DFT results

Holes in InGa4Sb5 in R3m was studied in HSE06 with spin–orbit coupling, where its Seebeck coefficient at 900 K (doping 1e+18 per cm³) equals -130 μV/K, its Seebeck coefficient at 900 K (doping 1e+19 per cm³) equals 217 μV/K and its Seebeck coefficient at 900 K (doping 1e+20 per cm³) equals 141 μV/K.